formula  functional  valence offset (film less substrate) [eV]  conduction offset (film less substrate) [eV]
P2_1/m TiS3(10-1)/Fd-3m Ge(111) heterointerface, coincidence cell 4  r²SCAN+rVV10 with HSE06 band edges  -0.469  -0.0537
P6_3/mmc LiNbO2(0001)/R-3 CaSnO3(0001) heterointerface  r²SCAN+rVV10 with HSE06 band edges  4.91  2.47